Formula, Space group, Case, Theory, Remark, Result
BaCaSi, Pnma, "(001) surface, ending in Ba over Si, from the bulk band edges", DFT-HSE06, -, surface ionization energy 2.30 eV
LiZr₂N₃, "P3₁12, no. 151", (21̄1̄4) facet, DFT-r2SCAN, -, surface ionization energy 4.27 eV
Pb₂Bi₂S₅, -, "two-dimensional (2D) nanosheet, two layers, turned 180°, S over S", sX-LDA, "doubtful: the run may have ended in a false, metastable or unconverged electronic or spin state", ionization energy 6.59 eV
Ca₃Ga₂P₄, "C2/c, no. 15", "(100) facet, terminated by Ga over P, from the bulk band edges", DFT-HSE06, -, surface ionization energy 4.40 eV